When AuGaSe2 in P3m1 is calculated with GGA-PBE, the unit-cell volume is 107.2 Å³ and the number of atoms in the cell is 4. We ran r2SCAN meta-GGA on Ca4NbO4 in I4/mmm and found that its unit-cell volume (Z = 6) is 778.1 Å³ and its volume per atom is 14.41 Å³. When Mg2PCl in R3m is calculated with MACE-MPA-0 (machine-learned potential), the unit-cell volume (hexagonal axes) is 304.8 Å³ and the number of formula units Z is 3. When SrMn(PO4)2 in C2/m is calculated with r2SCAN+U, the unit-cell volume (Z = 2) is 293.8 Å³ and the volume per atom is 12.24 Å³. We ran r2SCAN meta-GGA on KLaTi2O6 in Pmm2 and found that its unit-cell volume (Z = 1) is 119.7 Å³ and its volume per atom is 11.97 Å³. When PbGe2Si3N8 in R-3m is calculated with r2SCAN meta-GGA, the unit-cell volume (hexagonal axes, Z = 3) is 417.1 Å³. We ran r2SCAN meta-GGA on Zr2As in C2/m and found that its unit-cell volume (12 atoms) is 244.9 Å³ and its volume per atom is 20.41 Å³. When SnIrSe in Pbca is calculated with r2SCAN meta-GGA, the unit-cell volume is 485.8 Å³, the number of atoms in the cell is 24 and the volume per atom is 20.24 Å³. When TaS2 in Cm is calculated with r2SCAN+D3(BJ), the unit-cell volume is 230.6 Å³ and the number of atoms in the cell is 12. We ran GGA-PBE on LuIn2GaO6 in R3 (remark: doubtful) and found that its unit-cell volume (hexagonal axes) is 376.7 Å³ and its number of atoms in the cell is 30. When CdCrIO6 in P312 is calculated with r2SCAN+U, the unit-cell volume is 109.3 Å³ and the number of formula units Z is 1. We ran GGA-PBEsol on Fe3Pt2Ni2 in P-1 and found that its unit-cell volume (Z = 1) is 86.03 Å³. When WRu2Zn in Fm-3m is calculated with HSE06 hybrid DFT, the unit-cell volume is 222.6 Å³ and the number of formula units Z is 4. We ran rVV10 on ScIBr in P21/m and found that its unit-cell volume (Z = 2) is 181.4 Å³. When YSc2AlN4 in Pmm2 is calculated with PET-OMat-S (machine-learned potential), the unit-cell volume (Z = 1) is 94.06 Å³. When Si2GeO6 in C2 is calculated with MACE-MPA-0+D3(BJ) (machine-learned potential), the unit-cell volume (Z = 2) is 233.7 Å³ and the volume per atom is 12.99 Å³. When Mn2IrRh2PtAl2 in P-4m2 is calculated with SevenNet-0 (machine-learned potential), the unit-cell volume is 113.1 Å³ and the number of formula units Z is 1. When ScPt2Al in Fm-3m is calculated with HSE06 hybrid DFT, the unit-cell volume (Z = 4) is 256.1 Å³. We ran GGA-PBEsol on NaAuTe in F-43m and found that its unit-cell volume (Z = 4) is 293.4 Å³. We ran r2SCAN meta-GGA on Gd2Cr3O12 in Fddd and found that its unit-cell volume (Z = 8) is 1949 Å³ and its volume per atom is 14.33 Å³. We ran r2SCAN meta-GGA on Cr12Rh17 in I-43m and found that its unit-cell volume (58 atoms) is 780.1 Å³ and its volume per atom is 13.45 Å³. When AlGaNAs in P1 is calculated with r2SCAN meta-GGA, the unit-cell volume (16 atoms) is 262.5 Å³ and the volume per atom is 16.41 Å³. When ZnTiN2 in I-42d is calculated with GGA-PBEsol, the unit-cell volume (16 atoms) is 189.0 Å³. When purple plague (AuAl2) in Fm-3m is calculated with SOGGA, the unit-cell volume is 214.5 Å³, the number of atoms in the cell is 12 and the volume per atom is 17.88 Å³.